DFT results

BiTeI (P3m1), p-type carriers
functional: r2SCAN + spin-orbit coupling
remark: The undoped crystal's own electrons and holes change the coefficient by 10 μV/K or more up to 10¹⁹ per cm³ at 600 K and up to 10¹⁹ at 900 K, and the second set's often at heavier doping and lower temperature too. Those values, of which some even have their sign reversed, hang on the gap, and on giving electrons and holes the same relaxation time. r2SCAN usually makes a gap too narrow. HSE06 gives these bands a gap of 0.44 eV
thermopower at 900 K for a doping level of 1e+18 cm⁻³: -38 μV/K
thermopower at 900 K for a doping level of 1e+19 cm⁻³: 171 μV/K
thermopower at 900 K for a doping level of 1e+20 cm⁻³: 245 μV/K
thermopower at 900 K for a doping level of 1e+21 cm⁻³: 117 μV/K

Ni4Pd4Pt (I4/mmm)
functional: PBEsol
transverse wave speed c_T in a polycrystalline solid: 2.567 km/s
Debye characteristic temperature from elastic data: 365.4 K

Ag4Pt4Pd (I4/mmm)
functional: r2SCAN
NN Pt–Pt separation: 2.71 Å
NN Ag–Ag separation: 2.82 Å
Pd–Ag nearest-neighbor distance: 2.83 Å

Mg4Pt2Ag (R-3m)
functional: r2SCAN
elastic shear modulus: 35 GPa
modulus of elasticity: 93 GPa

LiH2AsO4 (Pna21)
functional: HSE06
calculated energy gap: 6.3 eV

InGeNbO6 (P42nm), at 600 K
functional: r2SCAN
lattice thermal conductivity κ_L in the a direction: 5.5 W/m·K
b-axis lattice thermal conductivity: 5.5 W/m·K
lattice thermal conductivity along the c axis: 5.5 W/m·K

C10H18CdO9 (C2/c)
functional: r2SCAN+rVV10
bulk modulus B: 17 GPa

Ir5Ru4 (R-3m), (10-17) slab
functional: r2SCAN
surface energy σ: 2.7 J/m^2

Hf4NSe5 (C2/m)
functional: r2SCAN
calculated energy gap: 0.0 eV

SnPdAg (F-43m)
functional: PET-OMat-S (machine-learned potential)
speed of sound (longitudinal, polycrystalline): 3.258 km/s
transverse wave speed c_T in a polycrystalline solid: 0.858 km/s
Debye characteristic temperature from elastic data: 104.9 K

BaGd2Se4 (Pnma)
functional: r2SCAN+rVV10
formation enthalpy: -2.3 eV per atom

Cu3TaSe3S (R3m), electrons
functional: HSE06 + spin-orbit coupling
thermopower at 300 K for a doping level of 1e+18 cm⁻³: -632 μV/K
thermopower at 300 K for a doping level of 1e+19 cm⁻³: -434 μV/K
thermopower at 300 K for a doping level of 1e+20 cm⁻³: -240 μV/K
thermopower at 300 K for a doping level of 1e+21 cm⁻³: -75 μV/K

LiMgAlF6 (P321), at 300 K
functional: r2SCAN
50% thermal conductivity accumulation frequency at 100 nm grain size: 89 1/cm
90% thermal conductivity accumulation frequency at 100 nm grain size: 231 1/cm

BiTeAt (P3m1)
functional: r2SCAN + spin-orbit coupling
spin splitting of the valence band: 190 meV
spin-orbit-induced spin splitting in the conduction band: 440 meV
spin-splitting strength α in the conduction band: 3.9 eV Å

FeNi (001) (P4/mmm)/Ag2BaSnS4 (001) (I222) stack
functional: r2SCAN+rVV10
minimum distance across the interface d_min: 2.14 Å
dipole-induced potential shift at the interface: -0.29 eV

SrPd2InSn (P4/nmm), (100) surface, 7.0 Å film
functional: vdW-DF-C09
workfunction: 3.4 eV

non-crystalline Sn0.57Ga0.33Zn0.1O1.735
functional: r2SCAN+rVV10
remark: a learned potential made the glass
harmonic specific heat at 100 K: 0.169 J/(g K)
harmonic specific heat at 150 K: 0.255 J/(g K)
harmonic specific heat at 200 K: 0.322 J/(g K)
harmonic specific heat at 250 K: 0.373 J/(g K)
harmonic specific heat at 300 K: 0.410 J/(g K)
harmonic specific heat at 400 K: 0.458 J/(g K)

RhAcPO (P4/nmm)
functional: r2SCAN
plasma frequency ω_p: 3.41 eV
square root of the mean-square Fermi velocity: 5.37 ×10⁵ m/s
interconnect figure of merit ρλ: 23.2 ×10⁻¹⁶ Ω m²
minimum plasma frequency: 0.30 eV
max. plasma freq.: 4.17 eV
ρ_0λ along the best axis: 15.5 ×10⁻¹⁶ Ω m²

AlLuIn2Se6 (R3)
functional: MACE-MPA-0+D3(BJ) (machine-learned potential)
formation enthalpy: -0.9 eV per atom

TaPt6Zn (P4/mmm)
functional: r2SCAN
worst-axis ρ_0λ: 18.5 ×10⁻¹⁶ Ω m²

ZnCaSrAsP (Cmc21)
functional: r2SCAN
remark: signs depend on the cell's orientation
electronic contribution to the Pockels coefficient r23: -0.27 pm/V
electronic contribution to the Pockels coefficient r13: 0.03 pm/V
electronic contribution to the Pockels coefficient r33: -0.67 pm/V
electronic contribution to the Pockels coefficient r42: -0.26 pm/V
electronic contribution to the Pockels coefficient r51: 0.03 pm/V

SnBr2 (P63/m)
functional: r2SCAN+rVV10
effective mass of electrons in the (001) plane: 1.0 mₑ
electron mass parallel to the c-axis: 0.39 mₑ

C20H14N2O8 (P-1)
functional: r2SCAN+rVV10
E(VB) − E(VB−1): 0.24 eV

CaGaO4B (Ccc2)
functional: r2SCAN
remark: signs depend on the cell's orientation
r33: 1.17 pm/V
r23: -0.67 pm/V
r42: -0.60 pm/V
r13: -0.51 pm/V
r51: -0.49 pm/V

Pt4Pd5 (I4/mmm)
functional: r2SCAN
CIE 1976 lightness: 91
a*: -1
CIELAB b*: 6
chroma C*: 6

Y3Au3Sb4 (I-43d), at 300 K
functional: r2SCAN
lattice thermal conductivity (k_L): 1.4 W/m·K
phonon thermal conductivity of the isotopically pure crystal: 1.4 W/m·K
lattice thermal conductivity of a polycrystal with 100 nm grains: 0.87 W/m·K
thermal diffusivity due to phonons: 0.83 mm²/s
volumetric heat capacity at constant volume: 1.66 MJ/(m³ K)
specific-heat-weighted anharmonic phonon linewidth in percent of frequency: 1.7

CuLa2Ge3 (P-6m2)
functional: r2SCAN
g(E_F): 0.37 per eV per atom

C4H6N10 (P21/c)
functional: r2SCAN+rVV10
stiffness coefficient c11: 28.8 GPa
stiffness coefficient c12: 11.7 GPa
stiffness coefficient c13: 21.4 GPa
stiffness coefficient c22: 72.5 GPa
stiffness coefficient c23: 38.3 GPa
stiffness coefficient c33: 63.4 GPa

V0.75Cr2.25Ge (Pm-3n), configurationally random alloy
functional: r2SCAN
formation enthalpy: -0.1 eV per atom

RuCrZrV (P4mm)
functional: PBEsol
lowest Γ-point phonon frequency excluding acoustic modes (imaginary reported as negative): 113.3 1/cm

Sc4RhIr2 (R-3m)
functional: r2SCAN
average Bader volume of Sc: 11.1 Å3
average Bader volume of Rh: 21.4 Å3
average Bader volume of Ir: 32.1 Å3

1T-HfS2, Al_Hf center
functional: r2SCAN+rVV10 with HSE06 band edges
remark: further charges may be stable
ZPL position for electron capture by a center of charge 0: 1.67 eV
relaxation energy for electron capture in charge state 0: 0.64 eV
mean phonon energy ħω for electron capture at q = 0: 28 meV
lower-bound Huang-Rhys factor for capture of an electron by the defect with charge 0: 23.2
classical ΔE_b for nonradiative electron capture at charge 0: 0.41 eV
free-to-bound emission peak (radiative electron capture, initial q = 0): 1.03 eV